1. ceria (CeO2) (Fm-3m), -2.4% biaxial strain in the (001) plane, other dimensions held: PBEsol mean distance to the nearest neighbour 2.303 Å, shortest distance from O to its first shell of neighbours 2.303 Å, longest distance from O to its first shell of neighbours 2.303 Å
2. Cu$_{4}$HfZrSe$_{6}$ (Pm, No. 6), +1.6% uniaxial strain along [010], other dimensions held: r2SCAN+D3(BJ) mean distance to the nearest neighbour 2.469 Å, shortest distance from Se to its first shell of neighbours 2.445 Å, longest distance from Se to its first shell of neighbours 2.809 Å
3. Mn$_{2}$CoInN (P4/mmm, No. 123), +2% biaxial strain in the (001) plane, other dimensions held: PBEsol mean distance to the nearest neighbour 2.095 Å, shortest distance from Mn to its first shell of neighbours 1.929 Å, longest distance from Mn to its first shell of neighbours 1.929 Å
4. (10$\bar{1}$1) BaCa$_{2}$P$_{2}$ surface (P$\bar{3}$m1, No. 164), 10.8 Å film: HSE06 mean distance to the nearest neighbour 2.949 Å, distance between the film's outermost nuclei 9.227 Å, shortest distance between two atoms 2.827 Å
5. Ta$_{2}$MnSe$_{4}$ (C2/m, No. 12), spins up-up-down: PBEsol mean distance to the nearest neighbour 2.579 Å
6. (110) WRu$_{3}$CoSi$_{5}$ surface (P4mm, No. 99), 6.2 Å film: r²SCAN mean distance to the nearest neighbour 2.439 Å, distance between the film's outermost nuclei 4.324 Å, shortest distance between two atoms 2.260 Å
7. PdIn (Pm$\bar{3}$m, No. 221), +3% biaxial strain in the (111) plane, other dimensions held: r²SCAN mean distance to the nearest neighbour 2.834 Å, shortest distance from In to its first shell of neighbours 2.834 Å, longest distance from In to its first shell of neighbours 2.909 Å
8. chromium selenide bromide (P3m1, No. 156), two-dimensional structure, 1 layer: rVV10 mean distance to the nearest neighbour 2.554 Å, height between the outermost atoms 2.982 Å, lattice constant a 3.644 Å
9. (100) CaFeIrP$_{2}$ surface (I$\bar{4}$m2, No. 119), 5.8 Å film: PBEsol mean distance to the nearest neighbour 2.337 Å, distance between the film's outermost nuclei 4.585 Å
10. AsSe$_{2}$ (C2/m, No. 12), two-dimensional structure, 5 layers: HSE06+D3 mean distance to the nearest neighbour 2.360 Å, height between the outermost atoms 24.72 Å, mean spacing of the layers 5.416 Å
11. (100) Pd$_{4}$Au$_{5}$ surface (I4/mmm, No. 139), 4.3 Å film: r²SCAN mean distance to the nearest neighbour 2.749 Å, distance between the film's outermost nuclei 2.898 Å, shortest distance between two atoms 2.677 Å
12. vanadium pentoxide (Pmmn, No. 59), on the lattice of Ta2O5: r²SCAN mean distance to the nearest neighbour 1.748 Å, mean distance from the V site to its 6 nearest neighbours 2.009 Å
13. Cr$_{2}$B$_{3}$ (Cmcm, No. 63), +3.6% shear strain between [100] and [001]: r²SCAN mean distance to the nearest neighbour 1.899 Å, shortest distance from B to its first shell of neighbours 1.700 Å, longest distance from B to its first shell of neighbours 1.762 Å
14. L12 CoPt$_{3}$, +1.2% shear strain between [110] and [001]: r²SCAN mean distance to the nearest neighbour 2.725 Å, shortest distance from Pt to its first shell of neighbours 2.725 Å, longest distance from Pt to its first shell of neighbours 2.748 Å
15. Ba$_{2}$BN$_{2}$Br (R$\bar{3}$m, No. 166), on the lattice of Ba2BN2Cl: r²SCAN mean distance to the nearest neighbour 2.118 Å, mean distance from the Br site to its 6 nearest neighbours 3.396 Å
16. Hf$_{5}$Ag$_{3}$ (P4/mmm, No. 123), on the lattice of Hf5Zn3: r²SCAN mean distance to the nearest neighbour 2.899 Å, mean distance from the Ag site to its first shell of neighbours 2.946 Å
17. ErCu2In (Fm-3m), (110) surface, 6.9 Å film: PBEsol mean distance to the nearest neighbour 2.732 Å, distance between the film's outermost nuclei 4.989 Å, shortest distance between two atoms 2.702 Å